r²SCAN with HSE06 band edges gives N at the Se position in tetragonal Cu3PSe4 (copper selenophosphate) in I-42m (in the growth that favours it most) a defect formation energy at mid-gap of 1.78 eV.
r²SCAN+rVV10 with HSE06 band edges gives N at the Se position in orthorhombic SiSeS in Cmmm (in the growth that favours it most) (remark: further charges may be stable) a defect formation energy at mid-gap of 2.01 eV.
r²SCAN with HSE06 band edges gives O at the As position in trigonal Mg2CaAs2 in P-3m1 (in the growth that favours it most) a defect formation energy at mid-gap of 1.69 eV.
r²SCAN with HSE06 band edges gives interstitial Sr in α-NaFeO2-type SrHfN2 in R-3m (in the growth that favours it most) (remark: further charges may be stable) a defect formation energy at mid-gap of 6.76 eV.
r²SCAN with HSE06 band edges predicts that a Sn antisite on the Zn site in kesterite-type copper zinc tin selenide (in the growth that favours it most) (remark: further charges may be stable) has a defect formation energy at mid-gap of 0.82 eV.
r²SCAN with HSE06 band edges gives Se on S's site in RuPS in P21/c (in the growth that favours it most) a defect formation energy at mid-gap of 0.63 eV.
r²SCAN with HSE06 band edges predicts that an Ag vacancy in keutschite (Cu2AgAsS4) (in the growth that favours it most) has a defect formation energy at mid-gap of 0.15 eV.
r²SCAN with HSE06 band edges predicts that a Ta vacancy in monoclinic TaMg2N3 in C2/m (in the growth that favours it most) has a defect formation energy at mid-gap of 6.32 eV.
r²SCAN with HSE06 band edges gives C on O's site in PbB4O7 in Pmn21 (site 4b at 0.22 0.87 0.32, in the growth that favours it most) (remark: further charges may be stable) a defect formation energy at mid-gap of 3.33 eV.
r²SCAN with HSE06 band edges gives Bi vacancy in BaBi2B4O10 in P21/c (site 4e at 0.27 0.65 0.63, in the growth that favours it most) a defect formation energy at mid-gap of 2.41 eV.
r²SCAN with HSE06 band edges predicts that an Ag vacancy in tetragonal Al2CuAgS4 in I-42m (in the growth that favours it most) has a defect formation energy at mid-gap of -0.48 eV.
r²SCAN with HSE06 band edges predicts that a H interstitial defect in monoclinic Al3InN4 in Cm (in the growth that favours it most) has a defect formation energy at mid-gap of 1.45 eV.
r²SCAN+rVV10 with HSE06 band edges predicts that a Bi antisite on the Te site in monoclinic Bi3LaTe6 in P21/m (site 2e at 0.12 0.25 0.48, in the growth that favours it most) has a defect formation energy at mid-gap of 0.41 eV.
r²SCAN+rVV10 with HSE06 band edges gives Mg at the In position in rhombohedral In2Zn3Se6 in R3 (site 3a at 0 0 0.16, in the growth that favours it most) (remark: further charges may be stable) a defect formation energy at mid-gap of 0.42 eV.
r²SCAN with HSE06 band edges gives Si on N's site in gamma-Ge3N4 in Fd-3m (in equilibrium with the phases into which the crystal would decompose) a defect formation energy at mid-gap of 8.07 eV.
r²SCAN+rVV10 with HSE06 band edges predicts that a H interstitial defect in orthorhombic Ag2GeTe2S in Cmc21 (in the growth that favours it most) has a defect formation energy at mid-gap of 1.35 eV.